Computed values

## InCl [P4/nmm]
r2SCAN+rVV10 results
formation energy: -1.0 eV/atom
measured: InCl (P213): formation enthalpy -186 kJ/mol (298 K)